{"formula": "HfO9Sr3V2", "sg": "C2, No. 5", "xc": "r²SCAN+U and HSE06", "largest longitudinal e [C/m²]": 2.58, "largest longitudinal d [pC/N]": 9.8, "largest shear d [pC/N]": 18.9, "size of hydrostatic d [pC/N]": 6.3, "largest longitudinal g [mV m/N]": 19.1, "largest thickness coupling k2 [%]": 4.1}
{"formula": "Al2Se6Zn3", "sg": "R3, No. 146", "xc": "r2SCAN", "largest longitudinal e [C/m²]": 0.11, "largest longitudinal d [pC/N]": 2.0, "largest shear d [pC/N]": 3.4, "size of hydrostatic d [pC/N]": 1.4, "largest longitudinal g [mV m/N]": 25.8, "largest thickness coupling k2 [%]": 0.2}